First-principles data

According to PBE+rVV10L, B2 FeAl (remark: other calculations of this phase find no net moment) has a total magnetic moment of 0.70 μB/formula unit. According to r2SCAN meta-GGA, MnI2O6 [P21] has a total magnetic moment of 0.00 μB/formula unit. According to r2SCAN meta-GGA, Co1 Ga1 O4 Zn1 [Imma, no. 74] has a total magnetic moment of 0.00 μB/formula unit. According to r2SCAN+rVV10, Ge4 Mg1 Sn3 Te8 [R3m, no. 160] has a total magnetic moment of 0.00 μB/formula unit. At the DFT (PBEsol) level, Co1 Fe1 Ni2 [P4mm, no. 99] (remark: another spin order may be lower) shows a total magnetic moment of 5.36 μB/formula unit. At the DFT (PBE) level, Co1 Fe3 Ni8 [P2/m, no. 10] (remark: another spin order may be lower) shows a total magnetic moment of 14.67 μB/formula unit. At the r2SCAN meta-GGA level, Al2 Mn1 O6 Pb1 [R3, no. 146] (remark: not the ground state) shows a total magnetic moment of 3.0 μB/formula unit. At the r2SCAN+rVV10 level, Zn2GaSbN4 [Pna21] shows a total magnetic moment of 0.00 μB/formula unit. According to r2SCAN meta-GGA, Sb2 Sc1 Zr3 [I4mm, no. 107] has a total magnetic moment of 0.00 μB/formula unit. According to DFT (PBE), covellite CuS [P63/mmc] has a total magnetic moment of 0.00 μB/formula unit. At the r2SCAN meta-GGA level, Li2MgSi [F-43m] shows a total magnetic moment of 0.00 μB/formula unit. At the r2SCAN meta-GGA level, Al1 As1 O4 [I4$_1$md, no. 109] shows a total magnetic moment of 0.00 μB/formula unit. At the DFT (PBEsol) level, B20 Pb2 Sc4 Zr7 [P-6m2, no. 187] shows a total magnetic moment of 0.00 μB/formula unit. According to DFT (PBE), Ge2 O6 Si1 [C2, no. 5] has a total magnetic moment of 0.00 μB/formula unit. At the r2SCAN meta-GGA level, Bi2 Ca1 Ge2 [P-3, no. 147] shows a total magnetic moment of 0.00 μB/formula unit. According to PBE+U, Mn6 Na1 O8 Y1 [R3, no. 146] has a total magnetic moment of 0.00 μB/formula unit.